Simulation summary

Within r²SCAN+U, CdV2O10P2 [Fdd2] is found to have an electron density of states mass of 7.5 m_e, an effective density of conduction states at 300 K of 5.2e+20 per cm³, a distance to the next conduction band of its spin of 0.00 eV, a distance to the conduction bottom of the other spin of 0.86 eV, a hole mass of 7.0 m_e and a hole density of states mass of 7.0 m_e. Ca2LaTaN4 [Pmn21] was studied in r²SCAN, where its nearest neighbours (Ta–N) equals 1.92 Å, its nearest neighbours (Ca–N) equals 2.29 Å and its nearest neighbours (La–N) equals 2.33 Å. Within r²SCAN, α-aluminium hydride is found to have an electron Frohlich coupling of 0.876, an electron polaron binding of 124 meV, an electron polaron mass of 0.40 m_e, a hole Frohlich coupling of 2.42, a hole polaron binding of 349 meV and a hole polaron mass of 3.8 m_e. Nd2Cu(SO4)2(TeO3)2 [P-1] (at 600 K) was studied in r²SCAN, where its frequency below which heat is carried in 100 nm grains (50%) equals 46 cm-1 and its frequency below which heat is carried in 100 nm grains (90%) equals 418 cm-1.